Computed values

Calculations on Ga<sub>16</sub>Ir<sub>3</sub>Y<sub>4</sub> [P4/mmm] with r2SCAN yield a reflectivity at 450 nm of 56 %, a reflectivity at 550 nm of 55 %, a reflectivity at 633 nm of 58 % and a reflectivity at 650 nm of 58 %. With r2SCAN, we obtain for the (11-1) surface of Li2GdSiO3N [Cm] (remark: may be polar) a surface energy per unit area of 1.38 J/m2. Calculations on ZrSiC<sub>2</sub> [P3m1] (+1.5% biaxial strain in the (0001) plane, other dimensions held) with r2SCAN yield a CBM effective mass of 0.35 mₑ. With r2SCAN and r2SCAN+rVV10, we obtain for CdTbCsSe<sub>3</sub> [Cmcm] a highest polar longitudinal optical phonon frequency of 220 1/cm. Calculations on Ca5Bi6O8Br12 [Immm] with r2SCAN yield an E<sub>hull</sub> of 0.0 meV per atom, a cohesive energy of 3.87 eV per atom, a density of 5.70 g/cm3 and a formation energy per atom including spin-orbit coupling of -1.751 eV per atom. With r2SCAN, we obtain for CsRbLiSb [P21/m] a bulk modulus B of 13 GPa. Calculations on GaTl<sub>5</sub>Br<sub>6</sub> [C2/m] with r2SCAN+rVV10 yield a gallium electric field gradient (V<sub>zz</sub>) of 0.68 ×10²¹ V/m², an asymmetry parameter of the electric field gradient at Ga of 0.04, an unsigned quadrupole coupling constant (QCC) of Ga of 2.82 MHz and a highest nuclear quadrupole resonance frequency of gallium of 1.41 MHz. Calculations on Sn<sub>2</sub>Pd<sub>2</sub>Y(1 0 0) surface [P4/nmm] (6.6 Å film) with SG4 yield a work function φ of 3.95 eV. Calculations on LiLa2ReO6 [P21/c] with r2SCAN yield a computed band-gap energy of 0.40 eV. With r2SCAN+U, we obtain for U<sub>2</sub>P<sub>3</sub>O<sub>12</sub> [Cc] a shortest P–O distance of 1.52 Å and a shortest U–O distance of 2.15 Å. With r2SCAN, we obtain for CuNiBaSi [P-3m1] a Ba 5d PDOS at E<sub>F</sub> (states/eV/Ba atom) of 0.42, a Ni 3d PDOS at E<sub>F</sub> (states/eV/Ni atom) of 0.53, a Cu 3d PDOS at E<sub>F</sub> (states/eV/Cu atom) of 0.063 and a Si 3p PDOS at E<sub>F</sub> (states/eV/Si atom) of 0.28. With r2SCAN, we obtain for Cr<sub>2</sub>CdYO<sub>8</sub> [I-4m2] a Curie transition temperature of 69 K, a T<sub>MF</sub> of 84 K, a Θ<sub>CW</sub> of 84 K and a bandwidth of the spin-wave dispersion of 57 meV. With r2SCAN+rVV10, we obtain for C<sub>2</sub>H<sub>7</sub>N<sub>3</sub>S [P2<sub>1</sub>/c] an energy spacing of the two uppermost valence bands of 0.00 eV. With r2SCAN, we obtain for CuBaSi [P2<sub>1</sub>3] a heat of formation of -0.35 eV per atom. Calculations on SnGa<sub>5</sub>Zn [P4/mmm] with r2SCAN yield a N(E<sub>F</sub>) including spin-orbit coupling of 0.37 per eV per atom. Calculations on orthorhombic Ni<sub>2</sub>Si(001) grown on cubic GaSb(110) with r2SCAN+rVV10 (remark: this method failed a lab check: work of separation) yield a work of separation of 1.94 J/m2.